Compound, Space group, Theory, D(EF) [per eV per atom]
Ag2Br2F, Pnma, DFT (r2SCAN), 0.67
Ir3RuSi2, No. 26, DFT (r2SCAN), 0.40